We ran r2SCAN+rVV10 on tetragonal AlPt in P4/mmm and found that its DOS near E_F (about ±0.2 eV) is 0.315 states/eV per atom. When triclinic C15H18N2O2S in P-1 is calculated with r2SCAN+rVV10, the electron effective mass m* is 21.00 m₀. We ran HSE06 on K27Li5Si32 in R3 and found that its formation energy is -0.09 eV atom⁻¹. We ran r2SCAN+rVV10 on SnS in I4/m and found that its formation energy is -0.41 eV atom⁻¹. Measurements on SnS (Pnma) find a formation enthalpy of -100 kJ/mol (298 K). We ran r2SCAN+rVV10 on 16H polytype of CdI2 in P63mc and found that its calculated E_g is 2.66 eV. Measurements on CdI2 (phase not stated) find a band gap of 3.5 eV. We ran r2SCAN on trigonal Sr2CaO3 in P-3m1 (at a temperature of 300 K) and found that its a-axis lattice thermal conductivity of a single 100 nm grain is 5.3 W/(m K), its phonon thermal conductivity in the b direction inside one 100 nm grain is 5.3 W/(m K) and its lattice thermal conductivity along the c axis within a single 100 nm grain is 4.2 W/(m K). When electrons in La4O4Se2S in Amm2 is calculated with r2SCAN+SOC, the maximum PF/τ at 300 K with a Seebeck coefficient of at least 100 μV/K in magnitude is 13 ×10¹⁰ W/(m K² s). We ran r2SCAN on the (111) surface of YPt2 in Fd-3m (ending in half a plane of Y over Pt) and found that its work function φ is 3.85 eV. When Gd and Si on each other's sites in Gd2Si2O7 in Pnma (charge: 0) is calculated with r2SCAN (remark: ends as another defect, in which an exchanged atom lies far from the site that it was given), the antisite pair formation energy (nearby sites) is 4.52 eV. We ran r2SCAN on CaRhP in I41md and found that its (ρλ)_max (worst transport axis) is 32.6 ×10⁻¹⁶ Ω m². We ran r2SCAN with independent particles and G0W0's gap on cubic BaF2 in Fm-3m (single point on the r2SCAN geometry) and found that its ε_inf is 2.14. Measurements on it find an electronic permittivity of 2.18. When tetragonal CuZn2AlTe4 in I-42m is calculated with r2SCAN+rVV10, the mean force-constant self-term for Cu is 68 N/m, the mean force-constant self-term for Zn is 88 N/m, the mean force-constant self-term for Al is 138 N/m and the mean force-constant self-term for Te is 131 N/m. When cubic HfO2(110) with a trigonal SiO2(10-10) overlayer is calculated with r2SCAN+rVV10, the shortest distance across the interface is 1.62 Å. We ran r2SCAN+rVV10 on Cs2RbH3 in P-3m1 and found that its density-of-states mass of conduction electrons is 1.1 m₀, its effective density of states at the conduction band edge at 300 K is 2.8e+19 per cm³, its energy of the next conduction band above the lowest one is 0.72 eV, its hole effective mass is 0.86 m₀, its DOS effective mass m*_DOS (holes) is 1.3 m₀ and its valence-band effective DOS at 300 K is 3.6e+19 per cm³. We ran r2SCAN on rhombohedral HoOF (at a temperature of 600 K) and found that its 50% thermal conductivity accumulation frequency is 71 cm⁻¹ and its 90% thermal conductivity accumulation frequency is 215 cm⁻¹. When orthorhombic RbSc2Cl7 in Cmmm is calculated with HSE06, the calculated E_g is 3.88 eV. When positive charge carriers (holes) in rhombohedral Ba3Bi2O8 in R-3m is calculated with r2SCAN+SOC, the maximum PF/τ at 300 K is 8.6 ×10¹⁰ W/(m K² s), the maximum PF/τ at 600 K is 20 ×10¹⁰ W/(m K² s) and the maximum PF/τ at 900 K is 25 ×10¹⁰ W/(m K² s). When tetragonal Ti3Cu2Au2 in I4/mmm is calculated with r2SCAN, the bulk modulus B is 157 GPa. We ran r2SCAN on tetragonal MnCuZn4 in P4/mmm and found that its imaginary part of the dielectric constant due to interband transitions at 0.5 eV is 41, its imaginary part of the dielectric constant due to interband transitions at 0.75 eV is 38, its imaginary part of the dielectric constant due to interband transitions at 1 eV is 24, its imaginary part of the dielectric constant due to interband transitions at 1.25 eV is 22, its imaginary part of the dielectric constant due to interband transitions at 1.5 eV is 15 and its imaginary part of the dielectric constant due to interband transitions at 2 eV is 17. When monoclinic Al4AsSbBi2 in P2/m (under 2 GPa pressure) is calculated with PET-MAD-S 1.6 (machine-learned potential) (remark: without LO-TO splitting), the highest phonon wavenumber at q = 0 (without LO–TO splitting) is 276 cm⁻¹. We ran HSE06 on MgCdZnTe3 in Imm2 and found that its atomic volume is 32.6 Å³/atom. We ran r2SCAN shifted to the HSE06 gap on KLi2RhF6 in C2/c and found that its n_∞ is 1.51, its ε_inf is 2.29, its refractive index at 589 nm is 1.52, its long-wavelength birefringence is 0.042, its birefringence at a wavelength of 589 nm is 0.046 and its Abbe number (ν_d) is 56. When monoclinic CsKSnSeS2 in C2/m is calculated with r2SCAN+rVV10, the density-of-states mass of conduction electrons is 0.62 m₀, the effective density of states at the conduction band edge at 300 K is 1.2e+19 per cm³, the energy of the next conduction band above the lowest one is 0.16 eV, the hole effective mass is 2.5 m₀, the DOS effective mass m*_DOS (holes) is 4.1 m₀ and the valence-band effective DOS at 300 K is 2.1e+20 per cm³. When tetragonal CsCo2F6 in I41/amd is calculated with r2SCAN+U, the maximum spin moment within an atomic sphere is 2.92 μB, the mean spin-splitting energy over the uppermost 1 eV of the occupied bands is 0.079 eV, the avg. spin splitting (CBM to CBM + 1 eV) is 0.057 eV and the maximal spin polarization P of the charge current is 94 %. We ran r2SCAN+rVV10 on GaP(110) with an Ag2F(10-10) overlayer and found that its shortest distance across the interface is 1.87 Å and its dipole potential step across the interface is -0.20 eV. When Gd2S3-type Sc2O3 in Pnma is calculated with r2SCAN, the ε_inf is 5.15, the vibrational part of the static dielectric constant is 25.3, the optical index n is 2.27, the birefringence is 0.084, the normal-incidence reflectance below the band gap is 0.151 and the electronic polarizability α_e is 7.15 Å³ per formula unit. Experiment gives Sc2O3 (Ia-3) an electronic permittivity of 4 (from n squared) and a refractive index of 1.994 (at 589 nm). When rhombohedral PbGe2I6 in R-3m is calculated with r2SCAN+rVV10, the density is 5.47 g/cm³, the formation energy ΔE_cp relative to the most competing phases is 12 meV/atom and the atomisation energy per atom is 2.65 eV atom⁻¹. When trigonal YScAg2Ge2 in P3m1 is calculated with BEEF-vdW, the DOS near E_F (about ±0.2 eV) is 0.195 states/eV per atom. When a nitrogen substitutional on selenium (N_Se) in monoclinic Cu2GaAlSe2S2 in C2 (at the chemical potential limit most favorable to the defect) is calculated with r2SCAN with HSE06 band edges (remark: further charges may be stable), the defect formation energy of the 0 charge state for E_F at the valence band edge is 2.38 eV and the defect formation energy of the -1 charge state for E_F at the valence band edge is 2.84 eV. We ran r2SCAN with HSE06 band edges on S vacancy in Cu2Ga2TeS3 in C2 (site 4c at 0.25 0.28 0.75, in the growth that favours it most) (remark: further charges may be stable) and found that its defect formation energy of the 0 charge state for E_F at the valence band edge is 1.54 eV, its defect formation energy of the -1 charge state for E_F at the valence band edge is 2.90 eV and its defect formation energy of the -2 charge state for E_F at the valence band edge is 4.31 eV. We ran HSE06 on tetragonal BaCrS2 in P4/nmm and found that its calculated direct band gap is 1.14 eV. When tetragonal Zr4CuRh in P4/mmm is calculated with PBEsol+DMFT, the calculated E_g is 0.00 eV.